{"compound": "GaTi₄SbN₂", "space_group": "P6̄m2", "method": "r2SCAN meta-GGA", "size of the spin moment per titanium atom with spin-orbit interaction included [μB]": 0.12, "total m_s (with SOC) [μB per formula unit]": 0.71}
{"compound": "AgGeIrO₆", "space_group": "C2/c", "method": "r2SCAN meta-GGA", "size of the spin moment per silver atom with spin-orbit interaction included [μB]": 0.29, "size of the spin moment per iridium atom with spin-orbit interaction included [μB]": 0.74}